DFT results

CuMnPtO6 (P-31c) | r2SCAN meta-GGA | local magnetic moment on Cu: 0.91 Bohr magnetons
tetragonal AlFeCoO4 (P4122, tetragonal) | r²SCAN+U | local magnetic moment on Co: -2.48 Bohr magnetons | local magnetic moment on Fe: 4.00 Bohr magnetons
cubic NpB3H12 (Fm-3c, cubic) | r2SCAN meta-GGA | local magnetic moment on Np: 3.42 Bohr magnetons
trigonal InMnCeCl6 (P-31c, trigonal) | r²SCAN+U+rVV10 | local magnetic moment on Ce: 1.00 Bohr magnetons | local magnetic moment on Mn: 4.50 Bohr magnetons